Calculated properties

CsRbAs2S4 (space group C2); r2SCAN+rVV10; energy above the convex hull: 60 meV atom⁻¹; atomisation energy per atom: 3.25 eV/atom; theoretical density: 3.19 g/cc
Li2AgP2O7 (space group C2/c); r2SCAN; energy above the convex hull: 0.0 meV atom⁻¹; atomisation energy per atom: 4.83 eV/atom; theoretical density: 3.14 g/cc
KTlZrBr6 (space group P-31c); r2SCAN+rVV10; energy above the convex hull: 59 meV atom⁻¹; atomisation energy per atom: 3.55 eV/atom; theoretical density: 4.16 g/cc; formation energy E_f calculated with spin–orbit coupling (SOC): -1.514 eV/atom
Sr3Al2PuO9 (space group P-3m1); r2SCAN; energy above the convex hull: 51 meV atom⁻¹; atomisation energy per atom: 5.90 eV/atom; theoretical density: 6.43 g/cc; formation energy E_f calculated with spin–orbit coupling (SOC): -3.167 eV/atom
CaCo4O8 (space group C2/m); r2SCAN+U; energy above the convex hull: 38 meV atom⁻¹; theoretical density: 4.49 g/cc
C16H24CdN8O8 (space group P-1); r2SCAN+rVV10; energy above the convex hull: 132 meV atom⁻¹; atomisation energy per atom: 4.68 eV/atom; theoretical density: 1.82 g/cc
Mg2GeSe4 (space group I-42m); r2SCAN+rVV10; energy above the convex hull: 58 meV atom⁻¹; atomisation energy per atom: 3.58 eV/atom; theoretical density: 3.83 g/cc
C8H11N3O4Zn (space group P-1); r2SCAN+rVV10; energy above the convex hull: 135 meV atom⁻¹; atomisation energy per atom: 4.71 eV/atom; theoretical density: 1.86 g/cc